Simulation summary

We ran r²SCAN with HSE06 band edges on ReB2 on a F-terminated diamond(111) substrate (remark: this method failed its lab check) and found that its n-type barrier height is 0.74 eV and its p-type barrier height is 4.55 eV.
We ran r²SCAN with HSE06 band edges on PtGa2 on an InGaP2(001) substrate (remark: this method failed a lab check: a barrier's change between two contacts on one III–V crystal; this method failed a lab check: a barrier's change between two nitrides or other such compounds on Si or Ge) and found that its n-type barrier height is 1.04 eV and its p-type barrier height is 0.69 eV.
When orthorhombic ScGe(010)/cubic LaP(100) is calculated with r²SCAN+rVV10 with HSE06 band edges (remark: this method failed a lab check: a barrier's change between two metals on one substrate), the n-type barrier height is -0.45 eV and the p-type barrier height is 0.52 eV.
We ran r²SCAN+rVV10 with HSE06 band edges on tetragonal PdHg(110)/tetragonal CuGaSe2(103) (remark: this method failed a lab check: a barrier's change between two metals on one substrate) and found that its n-type barrier height is 0.73 eV and its p-type barrier height is 0.63 eV.
We ran r²SCAN with HSE06 band edges on TiC on a 6H-SiC(0001) substrate (remark: this method failed its lab check) and found that its n-type barrier height is 0.89 eV and its p-type barrier height is 2.02 eV.
We ran r²SCAN with HSE06 band edges on LaRh2 on a GaN(0001) substrate (remark: this method failed its lab check) and found that its n-type barrier height is 1.34 eV and its p-type barrier height is 1.82 eV.
When cubic Au(100)/monoclinic Y2SiO5(10-1) is calculated with r²SCAN+rVV10 with HSE06 band edges (remark: this method failed a lab check: a barrier's change between two metals on one substrate), the n-type barrier height is 3.25 eV and the p-type barrier height is 3.31 eV.
When WN on an AlN(0001) substrate is calculated with r²SCAN with HSE06 band edges (remark: this method failed its lab check), the n-type barrier height is 2.50 eV and the p-type barrier height is 3.11 eV.
We ran r²SCAN with HSE06 band edges on Ir2Si on a GaSb(110) substrate (remark: this method failed its lab check) and found that its n-type barrier height is 0.23 eV and its p-type barrier height is 0.30 eV.
When Yb on a Ge(110) substrate is calculated with r²SCAN with HSE06 band edges (remark: this method failed a lab check: a barrier's change between two nitrides or other such compounds on Si or Ge), the n-type barrier height is 0.550 eV and the p-type barrier height is 0.103 eV.
When Mo(110)/monolayer MoSSe (Se side down) is calculated with r²SCAN+rVV10 with HSE06 band edges (remark: this method failed a lab check: a barrier's change between two contacts, against spectra), the n-type barrier height is 0.867 eV and the p-type barrier height is 1.08 eV.
We ran r²SCAN+rVV10 with HSE06 band edges on P-6m2 WN(10-10) on P-3m1 La2O3(0001) (remark: this method failed a lab check: a barrier's change between two metals on one substrate) and found that its n-type barrier height is 2.79 eV and its p-type barrier height is 2.48 eV.